DFT results

Q: What does r2SCAN+D3 give for amorphous Ge19Ga13Se68 (remark: a learned potential made the glass)?
A: The formation energy E_f is -0.282 eV/atom.